Calculated properties

[Miller's rule for second-harmonic generation (r2SCAN's χ⁽²⁾, scaled to HSE06's gap)] ordered Hf₀.₈₇₅Zr₀.₁₂₅O₂ (No. 1): maximum phase-matched d_eff at 1064 nm = 2.41 pm/V